At the r2SCAN with HSE06 band edges level, a P-on-B antisite in Sr₃(BO₃)P (P6₃/mmc, #194) (growth conditions most conducive to defect formation) (remark: further charges may be stable) shows a formation energy with Fermi level at valence band top (charge +1) of 0.42 eV and a formation energy with Fermi level at valence band top (charge 0) of 0.69 eV.
At the r2SCAN+rVV10 with HSE06 band edges level, Cl-site S in ordered Hg₀.₂₅Cd₀.₇₅Cl₂ (R3̄m, #166) (Wyckoff site 18h, x = 0.16, y = 0.84, z = 0.58, in equilibrium with the competing phases the compound would decompose into) shows a formation energy with Fermi level at valence band top (charge +3) of -0.69 eV, a formation energy with Fermi level at valence band top (charge +2) of 0.28 eV, a formation energy with Fermi level at valence band top (charge +1) of 0.62 eV, a formation energy with Fermi level at valence band top (charge 0) of 1.83 eV and a formation energy with Fermi level at valence band top (charge -1) of 3.40 eV.